First-principles data

Calculations on amorphous In2O3-SnO2-ZnO-GeO2 (molar ratio 34.2:38.9:16.1:10.7) with r²SCAN+rVV10 (remark: a learned potential made the glass) yield a Cahill–Pohl κ_min at 300 K of 0.92 W m⁻¹ K⁻¹, a Cahill minimum lattice thermal conductivity κ_min at high temperature of 1.0 W m⁻¹ K⁻¹, a longitudinal elastic wave speed of 5.09 km/s and a shear wave speed of 2.54 km/s.